Simulation summary

Cr$_5$Ir(110) surface (space group P4/mmm, #123), thickness t = 6.0 Å
functional: GGA-PBEsol
remark: doubtful
mean nearest-neighbour distance: 2.417 angstrom
vertical distance between the film's topmost and bottommost nuclei: 3.985 angstrom
shortest nearest-neighbor distance: 2.363 angstrom

scheelite-type RbIO$_4$, missing O atom ($\mathrm{v_{O}}$)
functional: r2SCAN with HSE06 band edges
remark: further charges may be stable
E$_{ZPL}$ (electron capture, initial charge +1): 3.35 eV
relaxation energy E$_{rel}$ (electron capture, initial charge +1): 0.70 eV
average phonon energy for electron capture in charge state +1: 42 meV
HR factor S, lower limit (e⁻ capture, charge state +1): 16.9
classical electron capture barrier ΔE$_b$ (initial charge +1): 2.49 eV
peak emission energy E$_{em}$ for electron capture at charge +1 (if radiative): 2.65 eV

Ba$_3$In$_2$O$_5$Te (space group P4/mmm, #123)
functional: r²SCAN
11 component of the elastic stiffness tensor in Voigt notation: 147 GPa
12 component of the elastic stiffness tensor in Voigt notation: 86.1 GPa
13 component of the elastic stiffness tensor in Voigt notation: 45.6 GPa
33 component of the elastic stiffness tensor in Voigt notation: 87.0 GPa
44 component of the elastic stiffness tensor in Voigt notation: 38.8 GPa
66 component of the elastic stiffness tensor in Voigt notation: 64.0 GPa

K$_2$MgB$_4$N$_4$H$_{20}$ (space group I4$_1$/a, #88)
functional: r²SCAN
bulk modulus K: 14 GPa

Fe$_{15}$GaGe$_4$ (space group P4/mmm, #123)
functional: r²SCAN
ρ$_{calc}$: 8.13 g/cm3
formation energy ΔE$_{cp}$ relative to the most competing phases: 0 meV/atom
cohesive energy: 4.50 eV atom⁻¹
density of states at the Fermi level: 0.38 per eV per atom

MgMn2(BO3)2 (space group R-3), at 300 K
functional: r2SCAN+U
median free path of the heat carriers: 21 nm
median heat-carrier speed: 4.3 km s⁻¹
median τ of heat-carrying phonons: 4.6 ps

CuMnTeO6 (space group P42nm)
functional: r²SCAN
net magnetization: 0.2 μB per atom

AuAlS$_2$ (space group P3m1, #156)
functional: GGA-PBEsol
average volume per atom: 18 Å³ per atom

La$_2$IrPtZn$_4$ (space group Amm2, #38)
functional: r²SCAN
bulk modulus K: 77 GPa

Na$_2$SeO$_4$ (space group Fddd, #70)
functional: r²SCAN
vib. free energy (50 K): 64 meV/atom
vib. free energy (100 K): 62 meV/atom
vib. free energy (200 K): 50 meV/atom
vib. free energy (298 K): 29 meV/atom
vib. free energy (600 K): -70 meV/atom
vib. free energy (1000 K): -256 meV/atom

TaNiP$_8$ (space group P$\bar{3}$1c, #163)
functional: r²SCAN
ε$_2$^inter(3 eV): 16
ε$_2$^inter(5 eV): 15

MgMnPt$_2$ (space group Pmmm, #47), [110] axis strained uniaxially by +1.5%
functional: PBEsol+DMFT
largest long-lived d-shell local moment in the paramagnetic state: 3.967 μ_B
instantaneous d-shell moment (maximum over sites): 4.058 μ_B

BaCaZn$_2$Sn$_2$ (space group Imm2, #44)
functional: GGA-PBEsol
electronic density of states near the Fermi level (within about 0.4 eV): 0.326 states/eV per atom

C$_{14}$H$_{11}$O$_4$Rb (space group C2/c, #15)
functional: r2SCAN+rVV10
bulk modulus K: 14 GPa

LuSc2WRu4 (space group Fd-3m), species: O2
functional: r²SCAN
energy released on O$_2$ uptake: 11.73 eV per molecule
first-step gravimetric O$_2$ capacity: 0.9 %

ZnSO$_4$ (space group F$\bar{4}$3m, #216)
functional: r²SCAN
max. electronic part of the linear EO coefficient r: 0.06 pm/V
optical index n: 1.412
measured: ZnSO4 (zincosite): refractive index 1.669 (at 589 nm)